NiZn₂Al₆ (space group P6̄2m, no. 189) | r2SCAN+rVV10 | volume of the conventional unit cell (Z = 1) 133.2 Å³
Ag₂S₃ (space group Fdd2, no. 43) | HSE06 | unit-cell volume 1026 Å³ | number of formula units Z 8
Rh₂CoCu₂Al₅ (space group Amm2, no. 38) | r²SCAN (remark: doubtful) | cell volume 256.6 Å³ | number of atoms in the cell 20
Cu2TlAlS3Se (space group P1) | r2SCAN+D3(BJ)+SOC | unit cell volume 164.9 Å³ | number of formula units Z 1